Simulation summary

1. trigonal ScAuSSe (space group P3m1, #156): DFT-LDA unit-cell volume (Z = 1) 90.35 Å³, volume per atom 22.59 Å³
2. tetragonal Sn2CaPbO6 (space group P4/mmm, #123): AM05 unit-cell volume (Z = 1) 135.9 Å³
3. orthorhombic InAu2Ge3As (space group Pmma, #51): r2SCAN meta-GGA unit-cell volume 318.8 Å³, number of atoms in the cell 14, volume per atom 22.77 Å³
4. SnHf2C MAX phase (space group P6_3/mmc, #194): DFT (PBEsol) unit-cell volume (8 atoms) 135.6 Å³, volume per atom 16.95 Å³
5. monoclinic PtZrSe4 (space group P2/m, #10): rev-vdW-DF2 unit-cell volume 141.2 Å³, number of formula units Z 1
6. orthorhombic PdPtGe2 (space group Pmn2_1, #31): DFT (PBE) unit-cell volume 133.9 Å³, number of formula units Z 2, volume per atom 16.74 Å³
7. Li4PtTiO6 (space group C2): r2SCAN meta-GGA unit-cell volume (Z = 2) 214.8 Å³
8. Co2Ag (space group P-3m1): PET-OMat-S (machine-learned potential) unit-cell volume 39.85 Å³, number of formula units Z 1